r²SCAN predicts that LaCuSb (P63/mmc) has a magnetic moment of 0.00 μB per formula unit.